DFT results

Calculations on Sc3MgGa2 (P4/mmm) (on the lattice of Sc3ZnGa2) with PBEsol yield a lowest zone-center optical phonon frequency (negative if imaginary) of 116.5 cm⁻¹.
With PBEsol, we obtain for In3Bi2 (P-3m1, #164) (on the lattice of In3Sb2) a lowest zone-center optical phonon frequency (negative if imaginary) of 46.83 cm⁻¹.
Calculations on KCd2InSe4 (I-42m, #121) (+1% biaxial strain in the (001) plane) with MACE-MPA-0 (machine-learned potential) (remark: doubtful: it relaxed to a cell whose proportions differ from the given one's by over 8%) yield a lowest zone-center optical phonon frequency (negative if imaginary) of 36.90 cm⁻¹.
Calculations on La2TaN3O (Immm) with MACE-MPA-0 (machine-learned potential) yield a lowest zone-center optical phonon frequency (negative if imaginary) of -92.71 cm⁻¹.